| crystal | symmetry | method | remark | result |
|---|---|---|---|---|
| NaLi3Pt2Bi2 | R3m | DFT (r2SCAN) | - | cell volume V (hexagonal axes) 890.9 Å³; number of formula units Z 6 |
| YCl | R-3m | PBE+D3(BJ) | - | cell volume V (hexagonal axes, Z = 6) 328.5 Å³ |
| B7N4As3 | I-4m2 | DFT (r2SCAN) | - | cell volume V (Z = 2) 248.1 Å³ |
| V2Rh3Ge | P63/mmc | DFT-PBE | - | cell volume V (12 atoms) 176.3 Å³; volume per atom 14.69 Å³ |
| YLuNi8Cd2 | P-4m2 | DFT-PBEsol | doubtful: the cell may not be fully relaxed | cell volume V (12 atoms) 164.5 Å³ |
| RbTlSr2TiNb2O10 | Cc | DFT (r2SCAN) | - | cell volume V (68 atoms) 972.4 Å³; volume per atom 14.30 Å³ |
| chalcopyrite BeCN2 | I-42d | DFT (r2SCAN) | - | cell volume V 97.60 Å³; number of atoms in the cell 16 |
| BaMgAlSn2 | I-4m2 | DFT (r2SCAN) | - | cell volume V 284.8 Å³; number of formula units Z 2 |
| PtS2 | P-3m1 | GFN1-xTB (tight binding) | - | cell volume V (Z = 1) 48.54 Å³ |
| PoTeSe4 | P2/m | rVV10 | - | cell volume V (12 atoms) 352.9 Å³ |
| PbI2 | P63mc | r2SCAN+rVV10 | - | cell volume V 508.6 Å³; number of atoms in the cell 12 |
| HfGeO4 | I41/a | DFT-PBE | - | cell volume V 255.4 Å³; number of atoms in the cell 24 |